crystal  method  interfacial energy γ [J/m²]
Ni/AlAs (001) interface  DFT (r2SCAN)  0.914